First-principles data

## Sr2IrAl (R3m)
optB86b-vdW results
conventional cell volume (hexagonal axes, Z = 3): 384.6 Å³
volume per atom: 32.05 Å³

## oP10-iron tetraboride
GGA-PBEsol results
conventional cell volume (Z = 2): 70.38 Å³